{"compound": "InGa₃Al₂As₆", "space_group": "Cm", "method": "DFT-r2SCAN", "cell volume [Å³]": 568.8, "number of atoms in the cell": 24}
{"compound": "Pd₂AuSbSn", "space_group": "P3m1", "method": "DFT-r2SCAN", "unit cell volume (Z = 1) [Å³]": 99.07}
{"compound": "K₂InCoF₆", "space_group": "Fm3̄m", "method": "DFT-PBE", "cell volume V (Z = 4) [Å³]": 645.1, "volume per atom [Å³]": 16.13}
{"compound": "ZnIn2GeO6", "space_group": "R3", "method": "DFT-HSE06", "unit cell volume (hexagonal axes) [Å³]": 337.1, "number of atoms in the cell": 30}
{"compound": "2H delafossite CuAlO₂", "method": "DFT (LDA)", "volume of the unit cell (8 atoms) [Å³]": 77.25}
{"compound": "Li₂TaNbSe₆", "space_group": "P4/m", "method": "PET-OMat-S (machine-learned potential)", "volume of the conventional unit cell [Å³]": 234.8, "number of formula units Z": 1}
{"compound": "Ti₄Zn", "space_group": "I4/mmm", "method": "DFT-r2SCAN", "unit cell volume (10 atoms) [Å³]": 165.6, "volume per atom [Å³]": 16.56}
{"compound": "Hg₃STe₂", "space_group": "Cmc2₁", "method": "DFT-PBEsol", "unit cell volume [Å³]": 747.2, "number of atoms in the cell": 24}